First-principles data

tantalum niobium selenide TaNb$_5$Se$_8$ [#6]; DFT-r2SCAN; total spin moment: 0.00 μB/formula unit
PtGeIrAsS$_2$ [#29]; r2SCAN+rVV10; total spin moment: 0.00 μB/formula unit
hafnium vanadium tin sulfide Hf$_2$VSnS$_8$ [#10]; r2SCAN+D3(BJ) (remark: another spin order may be lower); total spin moment: 1.00 μB/formula unit
Zn$_{11}$Cd$_{11}$LiBO$_{24}$ [#1]; B3LYP; total spin moment: 0.00 μB/formula unit
Ag$_2$TmAsS$_4$ [#1]; r2SCAN+rVV10 (remark: 4f moments left out); total spin moment: 0.00 μB/formula unit
titanium ruthenium iron oxide Ti$_2$RuFeO$_6$ [#8]; BLYP (remark: another spin order may be lower); total spin moment: 4.08 μB/formula unit
cesium potassium sodium antimonide CsKNaSb [#216]; DFT-r2SCAN; total spin moment: 0.00 μB/formula unit
lanthanum nickel tin sulfide La$_2$NiSnS$_6$ [#12]; r2SCAN+rVV10; total spin moment: 0.00 μB/formula unit
AlYB$_2$O$_6$ [#15]; DFT-PBE; total spin moment: 0.00 μB/formula unit
Fe4SnSb [P-62m]; DFT-r2SCAN; total spin moment: 10.37 μB/formula unit
NpPO$_4$Cl [#12]; r2SCAN+U; total spin moment: 0.00 μB/formula unit
calcium nickel silicide CaNiSi [#62]; DFT-r2SCAN; total spin moment: 0.00 μB/formula unit
Hf5Ge3 [P63/mcm]; DFT-PBEsol; total spin moment: 0.00 μB/formula unit
europium chromium hydride Eu$_2$CrH$_6$ [#225]; DFT-r2SCAN; total spin moment: 12.00 μB/formula unit
tantalum vanadium oxide TaV$_3$O$_6$ [#146]; r2SCAN+U; total spin moment: 2.0 μB/formula unit
EuPtAl$_2$ intermetallic [#63]; HSE12s (remark: other calculations of this phase find no net moment); total spin moment: 7.22 μB/formula unit